Calculated properties

Q: What does DFT (PBEsol) give for Bi2AlGa (space group P3m1)?
A: The volume of the conventional unit cell is 127.3 Å³ and the number of formula units Z is 1.

Q: What does r²SCAN+rVV10 give for NiTi2N3 (space group P-3m1)?
A: The volume of the conventional unit cell is 55.74 Å³ and the number of formula units Z is 1.

Q: What does DFT (PBEsol) give for NiIrMo2 (space group P4/mmm)?
A: The volume of the conventional unit cell is 54.67 Å³, the number of atoms in the cell is 4 and the volume per atom is 13.67 Å³.

Q: What does rVV10 give for W2STe2Se (space group Cm) (remark: doubtful: it relaxed to a cell whose proportions differ from the given one's by over 8%)?
A: The volume of the conventional unit cell is 557.3 Å³ and the number of atoms in the cell is 24.

Q: What does vdW-DF-cx give for Ga2Na2GeS6 (space group Fdd2)?
A: The volume of the conventional unit cell is 2063 Å³ and the number of formula units Z is 8.

Q: What does DFT (r2SCAN) give for Co11Fe (space group P-62m)?
A: The volume of the conventional unit cell is 128.9 Å³, the number of formula units Z is 1 and the volume per atom is 10.74 Å³.

Q: What does DFT (r2SCAN) give for ZrScYO5 (space group P-1)?
A: The volume of the conventional unit cell is 403.8 Å³, the number of formula units Z is 4 and the volume per atom is 12.62 Å³.

Task: estimate the DFT (r2SCAN) result for Zr2Mg3 (space group I4/mmm).
Answer: volume of the conventional unit cell (Z = 2) 228.2 Å³

Task: estimate the DFT (PBEsol) result for Al4CoLaGe2 (space group R-3m).
Answer: volume of the conventional unit cell (hexagonal axes, Z = 3) 457.9 Å³

Q: What does DFT (r2SCAN) give for Co4WNb5 (space group P4/mmm)?
A: The volume of the conventional unit cell (10 atoms) is 146.1 Å³.

Task: estimate the hybrid DFT (HSE06) result for Cs3CuSn4 (space group Pmmn).
Answer: volume of the conventional unit cell 695.4 Å³ and number of atoms in the cell 16

Q: What does DFT (r2SCAN) give for RhSrAs (space group I41md)?
A: The volume of the conventional unit cell is 272.0 Å³ and the number of atoms in the cell is 12.

Q: What does DFT (r2SCAN) give for Y2ZrN3 (space group P-3m1)?
A: The volume of the conventional unit cell is 81.66 Å³ and the number of formula units Z is 1.

Task: estimate the DFT (PBEsol) result for Zn2La (space group Imma).
Answer: volume of the conventional unit cell (Z = 4) 253.4 Å³

Q: What does DFT (LDA) give for Cu2ZnSnSe4 (space group I-42m)?
A: The volume of the conventional unit cell (Z = 2) is 361.8 Å³ and the volume per atom is 22.61 Å³.

Q: What does DFT (PBEsol) give for SnO2 (space group P3221)?
A: The volume of the conventional unit cell is 150.0 Å³ and the number of formula units Z is 3.

Task: estimate the DFT (PBEsol) result for HfZrSn2S8 (space group C2/m).
Answer: volume of the conventional unit cell (24 atoms) 551.9 Å³ and volume per atom 22.99 Å³

Task: estimate the r²SCAN+U result for BaCo(PO4)F (space group P212121).
Answer: volume of the conventional unit cell 423.4 Å³ and number of atoms in the cell 32

Q: What does DFT (PBEsol) give for GaVO4 (space group I-4)?
A: The volume of the conventional unit cell is 244.7 Å³ and the number of atoms in the cell is 12.

Task: estimate the WC result for idealized high-cristobalite GaPO4.
Answer: volume of the conventional unit cell 461.9 Å³ and number of formula units Z 4

Q: What does DFT (PBEsol) give for Sn2Ru2LaY (space group P4mm)?
A: The volume of the conventional unit cell is 140.0 Å³ and the number of atoms in the cell is 6.

Task: estimate the DFT (r2SCAN) result for Fe2TeSe6 (space group P42/mnm).
Answer: volume of the conventional unit cell (Z = 2) 419.5 Å³

Q: What does SevenNet-0 (machine-learned potential) give for CsScHgF6 (space group P312)?
A: The volume of the conventional unit cell is 198.4 Å³ and the number of atoms in the cell is 9.

Q: What does DFT (LDA) give for Pd3PbS4 (space group Pmmm)?
A: The volume of the conventional unit cell (Z = 1) is 163.0 Å³ and the volume per atom is 20.38 Å³.